K5NbO4Cl2 (Amm2) by DFT (r2SCAN) -> E_hull 49 meV per atom, cohesive energy of the solid 4.35 eV/atom, density 2.53 g/cm3
Co2NiAl3 (P4/mmm) by DFT (r2SCAN) -> n(Co 3d) per atom summed over filled states 8.1, mean energy of the filled cobalt 3d states measured from the Fermi level -2.07 eV, n(Ni 3d) per atom summed over filled states 9.0, mean energy of the filled nickel 3d states measured from the Fermi level -2.53 eV, n(Al 3p) per atom summed over filled states 2.4, mean energy of the filled aluminum 3p states measured from the Fermi level -4.49 eV